Formula, Space group, Functional, Result
CuAuO2, R-3m, r²SCAN, "volume of the conventional unit cell (hexagonal axes, 12 atoms) 170.3 Å³; volume per atom 14.20 Å³"
MnO₃Ti-II, -, PET-OMat-S (machine-learned potential), conventional cell volume (hexagonal axes) 334.1 Å³; number of formula units Z 6
Al₈Fe₆IrNi, I4/mmm, PET-OMat-S (machine-learned potential), unit cell volume (Z = 2) 388.2 Å³
Hf2Pt6C, Fm-3m, PET-OMat-S (machine-learned potential), volume of the unit cell (Z = 4) 566.3 Å³
Au₂BaO₂, I4₁/amd, r²SCAN, volume of the conventional unit cell 383.2 Å³; number of atoms in the cell 20
AlBiO₂S, P4mm, HISS, volume of the conventional unit cell 75.28 Å³; number of formula units Z 1
O₆SSrZr, P312, r²SCAN+D3(BJ)-ATM, unit cell volume (Z = 1) 116.8 Å³; volume per atom 12.98 Å³
KAgO2, Cmcm, r²SCAN, cell volume (16 atoms) 298.3 Å³; volume per atom 18.65 Å³
Cd2Ni5Zn5, P-3m1, GGA-PBEsol, volume of the unit cell (12 atoms) 166.4 Å³
Al4PAs3, I-42m, GGA-PBEsol, volume of the conventional unit cell 356.4 Å³; number of atoms in the cell 16; volume per atom 22.28 Å³
B₂CrFe, Pmc2₁, GGA-PBEsol, cell volume (Z = 2) 64.53 Å³
Ag₂Cl₆KP, R3, HSE06+D3, unit cell volume (hexagonal axes) 1009 Å³; number of formula units Z 3; volume per atom 33.63 Å³
UCo2Si2, Fmmm, MACE-MPA-0 (machine-learned potential), cell volume V 291.2 Å³; number of formula units Z 4; volume per atom 14.56 Å³
Hf₂NiSi₂, P4/mbm, r²SCAN, cell volume (10 atoms) 155.2 Å³
CdHgSe₂, Pmc2₁, r²SCAN, volume of the unit cell 233.8 Å³; number of atoms in the cell 8
AgAlCuNi, Pmmm, r²SCAN, volume of the unit cell 52.55 Å³; number of formula units Z 1; volume per atom 13.14 Å³
corundum-type In₂O₃, R3̄c, r²SCAN, "unit cell volume (hexagonal axes, Z = 6) 382.6 Å³; volume per atom 12.75 Å³"
Se₃TeZn₄, R3m, HSEsol, unit cell volume (hexagonal axes) 568.8 Å³; number of formula units Z 3
MgSn₅Te₆, C2/m, PET-OMat-S (machine-learned potential), conventional cell volume (Z = 2) 767.4 Å³
Cl₈CrP, C2/c, r²SCAN+rVV10, volume of the conventional unit cell 1010 Å³; number of atoms in the cell 40; volume per atom 25.25 Å³
C₄H₁₀O, P1, LDA, unit cell volume (30 atoms) 197.0 Å³
TaVPd2Al2, P-4m2, SCAN, unit cell volume 102.6 Å³; number of formula units Z 1
AsGaInSb, Cm, PET-MAD-S 1.6+D3(BJ) (machine-learned potential), unit cell volume 450.9 Å³; number of formula units Z 4
B₄Be₄Na₂O₁₁, P1, BEEF-vdW, unit cell volume 1670 Å³; number of atoms in the cell 168
PdPt₄Ru, P4/mmm, r²SCAN, cell volume V (Z = 1) 89.36 Å³; volume per atom 14.89 Å³
GeO₈Si₂Sn, Cmm2, SevenNet-0+D3(BJ) (machine-learned potential), conventional cell volume 224.7 Å³; number of formula units Z 2; volume per atom 9.363 Å³
Cu3AsSe4, I-42m, GGA-PBEsol, unit cell volume 335.7 Å³; number of formula units Z 2
orthorhombic LaO₃Y, -, r²SCAN, cell volume V (Z = 4) 305.6 Å³
KPtScSn, F4̄3m, r²SCAN, volume of the conventional unit cell 329.6 Å³; number of formula units Z 4
BiSb, P6₃/mmc, PBE+D4, cell volume 126.5 Å³; number of atoms in the cell 4
AlLi₂Ti, Fm3̄m, optB88-vdW, unit cell volume 236.0 Å³; number of atoms in the cell 16
TaNb2VIr4Ge4, I-42m, r²SCAN, volume of the conventional unit cell (24 atoms) 419.3 Å³